First-principles data

C8H13N2O5P (Pc) / r2SCAN+rVV10 / bulk modulus 16 GPa
CuCoO$_2$ delafossite / r2SCAN+U / bulk modulus 205 GPa
CuF$_2$·2H$_2$O (C2/m) / r2SCAN+rVV10 / bulk modulus 49 GPa
SrLaAl3O7 (Cmm2) / r2SCAN / bulk modulus 119 GPa